orthorhombic V3WMn4 (space group Pmmm) by DFT-r2SCAN (remark: metallic, and in good metals electrons carry most of the heat) => bulk/shear modulus ratio 1.29, longitudinal wave velocity 4.97 km s⁻¹, speed of sound (transverse waves) 3.07 km s⁻¹, mean sound velocity vm 3.39 km s⁻¹, Debye temperature TD 424 K, κL,min 1.1 W/(m K)
NiPd4Pt (space group C2/m) by DFT-r2SCAN => stiffness coefficient c11 312 GPa, stiffness coefficient c12 147 GPa, stiffness coefficient c13 128 GPa, stiffness coefficient c22 291 GPa, stiffness coefficient c23 141 GPa, stiffness coefficient c33 298 GPa
monoclinic Cs2Ho2HfTe6 (space group C2/m) by r2SCAN+rVV10 (remark: 4f levels left out) => ΔE_hull 12 meV/atom, ρ 5.89 g/cm^3, spin-orbit-corrected formation energy per atom -1.444 eV per atom
GaAs/In0.5Ga0.5As0.0625P0.9375 heterojunction, strained to GaAs (001) by HSE06 + SOC => Ec(second layer) - Ec(first layer) 0.140 eV, Ev(first layer) - Ev(second layer) 0.412 eV, calculated band gap of the first layer 1.30 eV, calculated band gap of the second layer 1.86 eV
hexagonal La3MnInS7 (space group P63) by r2SCAN shifted to the HSE06 gap => optical absorption edge at 1 μm⁻¹ (direct transitions only) 3.15 eV, calculated blueshift of the absorption onset from the bandgap 0.07 eV, optical absorption edge at 10 μm⁻¹ (direct transitions only) 3.63 eV, α_direct at λ = 589 nm 0.00 per μm, ideal PCE at 0.5 μm absorber thickness (direct transitions only) 3.0 %
monoclinic bismuth vanadium tetraoxide (space group C2/c) by DFT-r2SCAN => CB effective mass me* at 9° from the a* direction 1.1 m_0, electron effective mass along b 6.9 m_0, me* at 9° from c 9.2 m_0
crystalline WZrC2 gate on ZrO2, with 4.5 O/nm² at the interface by DFT-r2SCAN (remark: a learned potential made the glass; this method failed its lab check) => effective work function 3.829 eV
orthorhombic Te2SO7 (space group Pmn21) by r2SCAN+rVV10 => modulus of hydrostatic compression 38.0 GPa
orthorhombic La2Mg2Ag9In (space group C222) by DFT-r2SCAN => formation energy -0.27 eV per atom
zircon-type calcium chromate(VI), (101) surface, O-terminated, with Cr, O and 2 O beneath by DFT-r2SCAN => displacement of surface oxygen atoms away from the middle of the slab -0.08 Å
Cu2HgGeTeS3 (space group Cm) by r2SCAN + SOC (remark: The undoped crystal's own electrons and holes change the coefficient by 10 μV/K or more up to 10¹⁸ per cm³ at 300 K, up to 10¹⁹ at 600 K and up to 10²⁰ at 900 K, and the second set's often at heavier doping and lower temperature too. Those values, of which some even have their sign reversed, hang on the gap, and on giving electrons and holes the same relaxation time. r2SCAN usually makes a gap too narrow. HSE06 gives these bands a gap of 0.80 eV) => lowest principal conductivity over scattering time at 300 K without doping 0.031 ×10¹⁸ per Ω m s, lowest principal conductivity over scattering time at 600 K without doping 0.55 ×10¹⁸ per Ω m s, lowest principal conductivity over scattering time at 900 K without doping 1.9 ×10¹⁸ per Ω m s
Ba2EuCu6Al3 (space group C2/m) by HISS => total magnetic moment per atom 0.68 Bohr magnetons per atom